First-principles data

Crystal, Space group, System, Method, Remark, Result
KF·2H₂O, "Pmc2₁, #26", "native F interstitial, under the most favorable growth conditions for the defect", r2SCAN+rVV10 with HSE06 band edges, -, "formation energy (charge +1, Fermi level at VBM) 1.41 eV; formation energy (charge 0, Fermi level at VBM) 2.59 eV; formation energy (charge -1, Fermi level at VBM) 4.78 eV"
fluorite CaF₂, -, "Na-for-Ca substitution, under the most favorable growth conditions for the defect", r2SCAN with HSE06 band edges, further charges may be stable, "formation energy (charge 0, Fermi level at VBM) 0.58 eV; formation energy (charge -1, Fermi level at VBM) 3.19 eV"
monoclinic HfO₂, "P2₁/c, #14", "missing O atom, Wyckoff position 4e (0.43, 0.17, 0.66), at the chemical potential limit most favorable to the defect", r2SCAN with HSE06 band edges, further charges may be stable, "formation energy (charge +2, Fermi level at VBM) -6.41 eV; formation energy (charge +1, Fermi level at VBM) -2.87 eV; formation energy (charge 0, Fermi level at VBM) 1.20 eV; formation energy (charge -1, Fermi level at VBM) 6.48 eV; formation energy (charge -2, Fermi level at VBM) 11.98 eV"
Sb₂Se₂Te, "R3m, #160", "F-for-Se substitution, Wyckoff position 3a at (0, 0, 0.83), chemical potentials most favourable to the defect", r2SCAN+rVV10 with HSE06 band edges, -, "formation energy (charge +1, Fermi level at VBM) 0.68 eV"
AgAlSe₄Zn₂, "I4̄2m, #121", "F-for-Se substitution, under the most favorable growth conditions for the defect", r2SCAN with HSE06 band edges, -, "formation energy (charge +1, Fermi level at VBM) 0.73 eV; formation energy (charge -1, Fermi level at VBM) 4.45 eV"
BaN₂O₂Si₂, "Pbcn, #60", "missing N atom, under the most favorable growth conditions for the defect", r2SCAN with HSE06 band edges, -, "formation energy (charge +3, Fermi level at VBM) -2.73 eV; formation energy (charge +2, Fermi level at VBM) -2.09 eV; formation energy (charge +1, Fermi level at VBM) 0.00 eV; formation energy (charge 0, Fermi level at VBM) 3.40 eV; formation energy (charge -1, Fermi level at VBM) 7.42 eV"
Sr4Se3S, P4/mmm, "La on Sr's site, site 1a at 0 0 0, in the growth that favours it most", r2SCAN+rVV10 with HSE06 band edges, further charges may be stable, "formation energy (charge +1, Fermi level at VBM) -2.28 eV"
K2Mg2AsP, P4mm, "K on Mg's site, in the growth that favours it most", r2SCAN+rVV10 with HSE06 band edges, further charges may be stable, "formation energy (charge 0, Fermi level at VBM) 2.11 eV; formation energy (charge -1, Fermi level at VBM) 2.58 eV"
Ag₂AlGaO₄, "P3̄m1, #164", "Mg-for-Al substitution, reservoirs: phases into which the host would decompose", r2SCAN with HSE06 band edges, further charges may be stable, "formation energy (charge 0, Fermi level at VBM) 1.54 eV; formation energy (charge -1, Fermi level at VBM) 1.90 eV"
spinel MgSe₄Y₂, -, "missing Mg atom, under the most favorable growth conditions for the defect", r2SCAN+rVV10 with HSE06 band edges, -, "formation energy (charge +2, Fermi level at VBM) 1.71 eV; formation energy (charge -1, Fermi level at VBM) 3.05 eV; formation energy (charge -2, Fermi level at VBM) 3.62 eV"
CsSe₃TbZn, "Cmcm, #63", "Er-for-Tb substitution, under the most favorable growth conditions for the defect", r2SCAN+rVV10 with HSE06 band edges, -, "formation energy (charge +2, Fermi level at VBM) 0.78 eV; formation energy (charge 0, Fermi level at VBM) 0.02 eV"
ordered Mg₀.₇₅Zn₀.₂₅Se, "P4̄3m, #215", "missing Se atom, under the most favorable growth conditions for the defect", r2SCAN+rVV10 with HSE06 band edges, further charges may be stable, "formation energy (charge +2, Fermi level at VBM) -0.83 eV; formation energy (charge +1, Fermi level at VBM) 0.97 eV; formation energy (charge 0, Fermi level at VBM) 2.71 eV; formation energy (charge -1, Fermi level at VBM) 5.89 eV; formation energy (charge -2, Fermi level at VBM) 9.50 eV"
K₃Ge(OH)S₃·H₂O, "P1̄, #2", "missing H atom, 2i site at (0.36, 0.08, 0.38), in equilibrium with the host's decomposition products", r2SCAN with HSE06 band edges, -, "formation energy (charge 0, Fermi level at VBM) 1.96 eV; formation energy (charge -1, Fermi level at VBM) 2.93 eV"
Hg2CdZnS4, I-42m, "La on Hg's site, in the growth that favours it most", r2SCAN with HSE06 band edges, -, "formation energy (charge +1, Fermi level at VBM) 0.20 eV; formation energy (charge 0, Fermi level at VBM) 1.56 eV"
C₁₀H₆N₂O₄, "P1̄, #2", "Cl-for-O substitution, 2i site at (0.29, 0.43, 0.92), in equilibrium with the host's decomposition products", r2SCAN+rVV10 with HSE06 band edges, -, "formation energy (charge +1, Fermi level at VBM) 0.16 eV; formation energy (charge 0, Fermi level at VBM) 0.82 eV; formation energy (charge -1, Fermi level at VBM) 3.56 eV"
zinc-blende Ge₀.₅Si₀.₅, "F4̄3m, #216", "In-for-Si substitution, under the most favorable growth conditions for the defect", r2SCAN with HSE06 band edges, -, "formation energy (charge 0, Fermi level at VBM) 1.14 eV; formation energy (charge -1, Fermi level at VBM) 1.30 eV"
CuLaSe₂, "P2₁/c, #14", "Mg-for-Cu substitution, under the most favorable growth conditions for the defect", r2SCAN with HSE06 band edges, further charges may be stable, "formation energy (charge +1, Fermi level at VBM) 0.22 eV; formation energy (charge 0, Fermi level at VBM) 1.93 eV"
Si2(CN2)N2, Aea2, "Al on Si's site, in equilibrium with the phases into which the crystal would decompose", r2SCAN with HSE06 band edges, further charges may be stable, "formation energy (charge 0, Fermi level at VBM) 1.40 eV; formation energy (charge -1, Fermi level at VBM) 2.75 eV"
Al₅Bi₃O₁₂, "Ia3̄d, #230", "Pb-for-Bi substitution, under the most favorable growth conditions for the defect", r2SCAN with HSE06 band edges, -, "formation energy (charge -1, Fermi level at VBM) 2.15 eV"
HfO₇Si₂Sn, "C2, #5", "missing Hf atom, under the most favorable growth conditions for the defect", r2SCAN with HSE06 band edges, further charges may be stable, "formation energy (charge 0, Fermi level at VBM) 2.82 eV; formation energy (charge -2, Fermi level at VBM) 6.22 eV; formation energy (charge -3, Fermi level at VBM) 7.83 eV; formation energy (charge -4, Fermi level at VBM) 10.32 eV"
Bi₂CaHfO₆, "R3, #146", "antisite Ca on the Bi sublattice, Wyckoff position 3a at (0, 0, 0.22), chemical potentials most favourable to the defect", r2SCAN with HSE06 band edges, -, "formation energy (charge -1, Fermi level at VBM) 1.71 eV"
clinopyroxene GeMgO₃, -, "antisite Ge on the Mg sublattice, Wyckoff position 4e (0, 0.09, 0.25), at the chemical potential limit most favorable to the defect", r2SCAN with HSE06 band edges, further charges may be stable, "formation energy (charge +2, Fermi level at VBM) -4.47 eV; formation energy (charge +1, Fermi level at VBM) -0.98 eV; formation energy (charge 0, Fermi level at VBM) 2.25 eV"
Cu₁₀S₁₃Te₄, "Cm, #8", "native Te interstitial, under the most favorable growth conditions for the defect", r2SCAN with HSE06 band edges, further charges may be stable, "formation energy (charge 0, Fermi level at VBM) 1.56 eV"
Hg₂Rb₂SnTe₄, "C2/m, #12", "Ba-for-Rb substitution, under the most favorable growth conditions for the defect", r2SCAN+rVV10 with HSE06 band edges, -, "formation energy (charge +1, Fermi level at VBM) 0.07 eV; formation energy (charge 0, Fermi level at VBM) 0.81 eV"